Q: What does rVV10 give for ferruccite (NaBF₄)?
A: The conventional cell volume (Z = 4) is 283.0 Å³ and the volume per atom is 11.79 Å³.